DFT results

LiO₂Rb₃ [Pn3̄m, No. 224]; MACE-MPA-0 (machine-learned potential); unit-cell volume: 287.6 Å³; number of formula units Z: 2
Hg₄S₂SeTe [C2/m, No. 12]; DFT (r2SCAN); unit cell volume: 376.9 Å³; number of formula units Z: 2